Computed values

[r2SCAN+rVV10] C10H8N2O8 (P21/c): average C Bader charge = 0.60 e, average H Bader charge = 0.52 e, average O Bader charge = -1.09 e, average N Bader charge = -0.73 e